Compound; Symmetry; Method; G [GPa]; Elastic modulus (E) [GPa]
F8 Mn1 Sn1; Cmmm, orthorhombic; r2SCAN+rVV10; 49; 118